DFT results

- HfOZr4 in C2/c: r2SCAN L* value 79, CIELAB a* (+ red, − green) 0.00, colour coordinate b* 0.00, CIELAB chroma 0.00
- C3PTi4 in R-3m: r2SCAN L* value 74, CIELAB a* (+ red, − green) 0.00, colour coordinate b* -1, CIELAB chroma 1
- RbLi2Au2Sb2 in R-3m: r2SCAN+rVV10 L* value 69, CIELAB a* (+ red, − green) 3, colour coordinate b* 12, CIELAB chroma 13
- NiPPt in P2_1/m: r2SCAN L* value 75, CIELAB a* (+ red, − green) 4, colour coordinate b* 3, CIELAB chroma 5
- Y3IrAl3Sn2 in P-62m: r2SCAN L* value 75, CIELAB a* (+ red, − green) 2, colour coordinate b* -1, CIELAB chroma 2
- Mo6Ta2W in C2/m: r2SCAN L* value 81, CIELAB a* (+ red, − green) 1, colour coordinate b* 0.00, CIELAB chroma 1